Simulation summary

When CrNi2Rh (Pmm2) is calculated with DFT-r2SCAN, the total magnetic moment per formula unit is 0.00 μB.
We ran r2SCAN+SOC on MnTlSn (I4mm) (remark: another spin order may be lower) and found that its total magnetic moment per formula unit is 3.93 μB.
We ran DFT-r2SCAN on iridarsenite (IrAs2) (P21/c) and found that its total magnetic moment per formula unit is 0.00 μB.
We ran DFT-r2SCAN on TiCoAs (Pnma) and found that its total magnetic moment per formula unit is 0.00 μB.